Calculated properties

Formula, Space group, Theory, Calculated electronic band gap [eV]
C10H8Br2CuI2N2, C2/c, r²SCAN+rVV10, 1.21